First-principles data

[DFT-r2SCAN] La2MnCuAs2O2 (P-4m2), at 600 K (remark: metallic, and in good metals electrons carry most of the heat; the lattice part leaves out scattering by electrons, so may be too high): lattice heat conductivity = 2.9 W m⁻¹ K⁻¹, isotopically pure κph = 2.9 W m⁻¹ K⁻¹, κL at 100 nm grain size = 2.3 W m⁻¹ K⁻¹, thermal diffusivity α (lattice only) = 1.3 mm²/s, volumetric heat capacity at constant volume = 2.17 MJ/(m³ K), heat-capacity-weighted anharmonic phonon linewidth as a percentage of frequency = 4.7
[r²SCAN + spin-orbit coupling] CuSnAsS4 (#74), n-type carriers (remark: The undoped crystal's own electrons and holes change the coefficient by 10 μV/K or more up to 10¹⁹ per cm³ at 600 K and up to 10²⁰ at 900 K, and the second set's often at heavier doping and lower temperature too. Those values hang on the gap, and on giving electrons and holes the same relaxation time. r2SCAN usually makes a gap too narrow. HSE06 gives these bands a gap of 0.66 eV): S at carrier concentration 1e+18 cm⁻³ and T = 300 K = -374 μV K⁻¹, S at carrier concentration 1e+19 cm⁻³ and T = 300 K = -216 μV K⁻¹, S at carrier concentration 1e+20 cm⁻³ and T = 300 K = -116 μV K⁻¹, S at carrier concentration 1e+21 cm⁻³ and T = 300 K = -22 μV K⁻¹
[DFT-r2SCAN] CaScS2F (#129): ωLO,max = 472 cm-1
[DFT-r2SCAN] Cu4Au3Al2 (P-1): CIELAB lightness = 82, CIELAB a* = 5, yellowness (b*) = 6, C* (CIELAB color) = 8
[DFT-r2SCAN] Sc3InO (#63): ħω_p = 1.69 eV, root-mean-square Fermi velocity = 2.38 ×10⁵ m/s, resistivity–mean free path product (ρλ) = 45.4 ×10⁻¹⁶ Ω m², plasma frequency along the direction where it is lowest = 1.41 eV, maximum plasma frequency = 1.96 eV, resistivity scaling figure of merit ρλ for the best axis = 33.9 ×10⁻¹⁶ Ω m²
[r²SCAN+U+rVV10] Cu2PtF6 (C2/c): ħω_p = 1.90 eV, root-mean-square Fermi velocity = 2.46 ×10⁵ m/s, resistivity–mean free path product (ρλ) = 51.6 ×10⁻¹⁶ Ω m², plasma frequency along the direction where it is lowest = 0.20 eV, maximum plasma frequency = 3.12 eV, resistivity scaling figure of merit ρλ for the best axis = 25.1 ×10⁻¹⁶ Ω m²
[DFT-r2SCAN] Mg3RhPt2In3 (P-62m): avg. Bader charge (Mg) = 1.60 e, avg. Bader charge (Rh) = -1.45 e, avg. Bader charge (Pt) = -1.93 e, avg. Bader charge (In) = 0.17 e
[DFT-r2SCAN] SmB2C2 (P4/mbm): avg. Bader vol. (Sm) = 16.5 Å3, avg. Bader vol. (B) = 3.7 Å3, avg. Bader vol. (C) = 14.9 Å3